| formula | space group | theory | result |
|---|---|---|---|
| C20H10Cl2N2O2 | P-1 | r2SCAN+rVV10 | effective hole mass along a direction 27 degrees from the crystallographic b axis 4.6 m0; mh* at 13° from [11̄1̄] 11 m0; effective mass of holes at 11° to the bc-plane normal 13 m0 |
| Bi₂MnCrO₆ | #1 | r2SCAN+U | mh at 13° to the (001) plane normal 1.8 m0; mh* at 23° from [110] 2.8 m0; mh* at 18° from [11̄0] 3.5 m0 |
| C₁₀H₂₄CoN₂O₁₆S₂ | #2 | r2SCAN+U+rVV10 | [110] hole mass 2.9 m0 |
| Na₃BiCd₂O₆ | #12 | DFT-r2SCAN | hole effective mass along b 3.8 m0; hole effective mass at 2 degrees from the crystallographic a direction 5.2 m0; mh at 2° to the (001) plane normal 10 m0 |